compound; symmetry; theory; magnetic moment [μB/formula unit]
hexagonal CrRbBr3; P6_3/mmc; PBE; 0.00
cubic GaTlRb2F6; Fm-3m; r2SCAN; 0.00
orthorhombic Ni2CaSrO4; Pmmm; r2SCAN; 0.00
monoclinic Bi3ScAs4; C2; r2SCAN+rVV10; 0.00